First-principles data

Within DFT-r2SCAN, tetragonal Co4Fe3Ge (P4/mmm) is found to have an energy above the hull (EAH) of 6 meV atom⁻¹, a cohesive energy of the solid of 4.80 eV/atom, a density of states at the Fermi level of 0.24 per eV per atom, an unrenormalized Sommerfeld coefficient γ0 of 4.56 mJ/(mol K²) and a theoretical density of 8.56 g cm⁻³. orthorhombic GaS2Sc4 (Cmcm) was studied in DFT-r2SCAN, where its energy above the hull (EAH) equals 3 meV atom⁻¹, its cohesive energy of the solid equals 5.00 eV/atom, its density of states at the Fermi level equals 0.63 per eV per atom, its unrenormalized Sommerfeld coefficient γ0 equals 10.43 mJ/(mol K²) and its theoretical density equals 3.80 g cm⁻³.